Task: estimate the r²SCAN result for La₄Au in I4/mmm, tetragonal.
Answer: abs. cross section per particle volume (small sphere in water, 400–700 nm) 18 μm²/μm³ and abs. cross section per particle volume (small sphere in water, 700–1350 nm) 4.2 μm²/μm³

Task: estimate the r²SCAN result for CaAuZn₂ in Cmcm, orthorhombic.
Answer: abs. cross section per particle volume (small sphere in water, 400–700 nm) 24 μm²/μm³ and abs. cross section per particle volume (small sphere in water, 700–1350 nm) 3.0 μm²/μm³

Task: estimate the r²SCAN result for TiVPt2 in P4/mmm.
Answer: abs. cross section per particle volume (small sphere in water, 400–700 nm) 11 μm²/μm³ and abs. cross section per particle volume (small sphere in water, 700–1350 nm) 3.2 μm²/μm³

Q: What does r²SCAN give for Pd2Pt3Al3 in Immm?
A: The abs. cross section per particle volume (small sphere in water, 400–700 nm) is 21 μm²/μm³ and the abs. cross section per particle volume (small sphere in water, 700–1350 nm) is 4.8 μm²/μm³.

Q: What does r2SCAN+rVV10 give for Cu₂Te₂Se₅ in C2/m, monoclinic?
A: The abs. cross section per particle volume (small sphere in water, 400–700 nm) is 14 μm²/μm³ and the abs. cross section per particle volume (small sphere in water, 700–1350 nm) is 4.2 μm²/μm³.

Task: estimate the r²SCAN result for TmCoGe₂ in Cmcm, orthorhombic.
Answer: abs. cross section per particle volume (small sphere in water, 400–700 nm) 15 μm²/μm³ and abs. cross section per particle volume (small sphere in water, 700–1350 nm) 8.1 μm²/μm³

Q: What does r2SCAN+rVV10 give for SrNi₄Bi₁₂ in Im3̄, cubic?
A: The abs. cross section per particle volume (small sphere in water, 400–700 nm) is 12 μm²/μm³ and the abs. cross section per particle volume (small sphere in water, 700–1350 nm) is 3.6 μm²/μm³.

Q: What does r²SCAN give for V₂Co₂Pt in P4/mbm, tetragonal?
A: The abs. cross section per particle volume (small sphere in water, 400–700 nm) is 6.2 μm²/μm³ and the abs. cross section per particle volume (small sphere in water, 700–1350 nm) is 2.6 μm²/μm³.

Task: estimate the r²SCAN result for LaPt₂AlSi in P4/nmm, tetragonal.
Answer: abs. cross section per particle volume (small sphere in water, 400–700 nm) 24 μm²/μm³ and abs. cross section per particle volume (small sphere in water, 700–1350 nm) 7.3 μm²/μm³

Q: What does r²SCAN give for YScGeSe in R3m?
A: The abs. cross section per particle volume (small sphere in water, 400–700 nm) is 15 μm²/μm³ and the abs. cross section per particle volume (small sphere in water, 700–1350 nm) is 5.6 μm²/μm³.

Task: estimate the r²SCAN result for MgTi3Ir4 in R-3m.
Answer: abs. cross section per particle volume (small sphere in water, 400–700 nm) 8.9 μm²/μm³ and abs. cross section per particle volume (small sphere in water, 700–1350 nm) 4.4 μm²/μm³

Q: What does r²SCAN give for Y₂PtGe₂ in P4/mbm, tetragonal?
A: The abs. cross section per particle volume (small sphere in water, 400–700 nm) is 13 μm²/μm³ and the abs. cross section per particle volume (small sphere in water, 700–1350 nm) is 4.7 μm²/μm³.